Computed values

1. CuMnPt₂ (I4/mmm, no. 139): DFT (r2SCAN) unscreened plasma energy of free electrons 5.44 eV, lowest plasmon 22.34 eV, plasmonic quality −ε1/ε2 at 633 nm 0.06, sunlight absorbed by an opaque piece 36 %, daylight through a 10 nm film 21 %, mean interband ε2 from 800 to 2500 nm 42
2. InPd₆Sc₅ (Immm, no. 71): DFT (r2SCAN) unscreened plasma energy of free electrons 4.49 eV, least unscreened plasma energy over polarisations 3.84 eV, lowest plasmon 11.33 eV, plasmonic quality −ε1/ε2 at 633 nm 0.63, sunlight absorbed by an opaque piece 39 %, daylight through a 10 nm film 52 %
3. Ge₂Re (C2/m, no. 12): DFT (r2SCAN) unscreened plasma energy of free electrons 1.91 eV, least unscreened plasma energy over polarisations 1.43 eV, lowest plasmon 20.55 eV, sunlight absorbed by an opaque piece 56 %, daylight through a 10 nm film 33 %, width of hyperbolic range 0.00 eV
4. Sr2Au6In (P-3m1): DFT (r2SCAN) unscreened plasma energy of free electrons 4.85 eV, least unscreened plasma energy over polarisations 3.65 eV, plasmonic quality −ε1/ε2 at 633 nm 0.78, sunlight absorbed by an opaque piece 31 %, daylight through a 10 nm film 30 %, width of hyperbolic range 0.00 eV